When C₂GeSi in P3m1, trigonal is calculated with PBE+D3(BJ), the unit cell volume (8 atoms) is 90.12 Å³. When Fe₂OsP₈Ru in C2/m, monoclinic is calculated with SevenNet-0 (machine-learned potential), the unit cell volume is 332.2 Å³ and the number of formula units Z is 2.